| Formula | Symmetry | Case | Theory | Result |
|---|---|---|---|---|
| ZnRuO$_4$ | No. 13 | (110) slab, O termination above O | r²SCAN | outward shift δz of outer O atoms with respect to mid-slab 0.12 Å |
| ZrSb | No. 63 | (010) slab, Sb termination above 2 Sb | r²SCAN | outward shift δz of outer Sb atoms with respect to mid-slab 0.04 Å |
| Ca$_2$AgSi$_3$ | No. 69 | (010) slab, a half-occupied layer of Ca termination above AgSi$_3$ | r²SCAN | outward shift δz of outer Ca atoms with respect to mid-slab -0.38 Å |
| Rb2PtS2 | Immm | (011) surface, ending in Rb over S | r2SCAN+rVV10 | outward shift δz of outer Rb atoms with respect to mid-slab -0.09 Å |